Calculated properties

knock-on displacement of Cd in AlAs at a strain of −1% / PBEsol with the dimer method / barrier height for the return path: 0.332 eV